HSE predicts that Co6NiTa2Ti2 (P3m1) has a cell volume (11 atoms) of 138.1 Å³.

PBE+U gives KFeGe$_3$O$_8$ (P$\bar{1}$, triclinic) a cell volume of 436.0 Å³ and a number of formula units Z of 2.

r2SCAN+rVV10 gives LiBiS$_2$ (R$\bar{3}$m, rhombohedral) a cell volume (hexagonal axes, 12 atoms) of 253.9 Å³.

MACE-MPA-0 (machine-learned potential) gives Mg3Sr3As4P2 (P-62m) a cell volume (12 atoms) of 300.6 Å³.

HSE predicts that DySnO (P4/nmm, tetragonal) (remark: not the ground state) has a cell volume (Z = 2) of 122.2 Å³.

r2SCAN0 gives MgCrO$_4$ (R$\bar{3}$c, rhombohedral) a cell volume (hexagonal axes) of 1444 Å³ and a number of atoms in the cell of 108.

GGA-PBEsol gives Cu$_5$PdSn$_2$ (I4/mmm, tetragonal) a cell volume (16 atoms) of 227.2 Å³.

HSE predicts that ordered Ta$_{0.5}$Nb$_{0.5}$RhPtZn (C222, orthorhombic) has a cell volume (16 atoms) of 236.9 Å³.

r²SCAN gives Ba$_3$InAlGe$_2$ (Imm2, orthorhombic) a cell volume of 466.8 Å³ and a number of atoms in the cell of 14.

r²SCAN predicts that ordered Ti$_3$In$_{0.5}$Ga$_{0.5}$ (Pm$\bar{3}$, cubic) has a cell volume of 137.3 Å³, a number of atoms in the cell of 8 and a volume per atom of 17.16 Å³.

GGA-PBEsol gives vacancy-ordered double perovskite Rb2TiCl6 (Fm-3m) a cell volume (36 atoms) of 967.2 Å³ and a volume per atom of 26.87 Å³.

GGA-PBE predicts that Sc$_4$AlGaN$_6$ (C2/m, monoclinic) has a cell volume (24 atoms) of 256.5 Å³.

GGA-PBE predicts that low quartz (SiO$_2$) has a cell volume of 120.3 Å³, a number of atoms in the cell of 9 and a volume per atom of 13.37 Å³.

MEAM (force field) gives CoFe (Imma, orthorhombic) a cell volume of 92.45 Å³, a number of formula units Z of 4 and a volume per atom of 11.56 Å³.

GGA-PBEsol predicts that NiAuZn2Ge2 (R3m) has a cell volume (hexagonal axes, Z = 3) of 295.6 Å³ and a volume per atom of 16.42 Å³.

MACE-MPA-0 (machine-learned potential) gives CdGa$_2$O$_4$ (P$\bar{4}$2m, tetragonal) a cell volume of 102.9 Å³, a number of formula units Z of 1 and a volume per atom of 14.70 Å³.

EAM (force field) predicts that Fe$_3$PtNi$_8$ (C2/m, monoclinic) has a cell volume of 268.7 Å³, a number of formula units Z of 2 and a volume per atom of 11.19 Å³.

PET-OMAD-S (machine-learned potential) predicts that Li$_3$Lu$_2$ScPt$_3$Si$_3$ (Imm2, orthorhombic) has a cell volume (24 atoms) of 369.3 Å³.

bond-order (force field) predicts that ZnTe (F$\bar{4}$3m, cubic) has a cell volume (8 atoms) of 219.1 Å³ and a volume per atom of 27.39 Å³.

MACE-MPA-0 (machine-learned potential) predicts that ScPb$_2$NbO$_6$ (Pmm2, orthorhombic) has a cell volume of 144.9 Å³ and a number of formula units Z of 1.

r²SCAN predicts that K$_3$Fe$_2$Ge$_2$S$_8$ (P$\bar{1}$, triclinic) has a cell volume (15 atoms) of 382.0 Å³.

SevenNet-0 (machine-learned potential) predicts that TlRuCrO$_6$ (P312, trigonal) has a cell volume of 110.9 Å³ and a number of formula units Z of 1.

Stillinger-Weber (force field) predicts that HgCdTe$_2$ (P$\bar{4}$m2, tetragonal) has a cell volume of 135.4 Å³ and a number of formula units Z of 1.

GGA-PBEsol gives TaIr2Cu (P4/mmm) a cell volume (Z = 1) of 56.69 Å³.

r²SCAN predicts that Hf$_5$C$_2$Ge$_2$Sn (R3m, rhombohedral) has a cell volume (hexagonal axes) of 613.6 Å³ and a number of atoms in the cell of 30.

MACE-MPA-0 (machine-learned potential) predicts that CaY2O4 (Cmcm) has a cell volume (Z = 4) of 405.6 Å³ and a volume per atom of 14.49 Å³.

revTPSS predicts that NaRhO$_2$ (R3m, rhombohedral) has a cell volume (hexagonal axes) of 133.8 Å³, a number of formula units Z of 3 and a volume per atom of 11.15 Å³.

r²SCAN predicts that rhombohedral perovskite LaCoO$_3$ has a cell volume (hexagonal axes) of 330.3 Å³ and a number of formula units Z of 6.

r²SCAN gives vacancy-ordered double perovskite Rb$_2$TeBr$_6$ (Fm$\bar{3}$m, cubic) a cell volume (Z = 4) of 1281 Å³.

HSEsol gives NaYSn$_2$Se$_4$ (C2/m, monoclinic) a cell volume (16 atoms) of 429.9 Å³ and a volume per atom of 26.87 Å³.

SCAN gives Cr2GeC MAX phase (P63/mmc) a cell volume of 94.64 Å³, a number of atoms in the cell of 8 and a volume per atom of 11.83 Å³.

GGA-PBEsol predicts that Sc$_4$ZrAg$_5$ (P4/mmm, tetragonal) has a cell volume of 193.5 Å³, a number of formula units Z of 1 and a volume per atom of 19.35 Å³.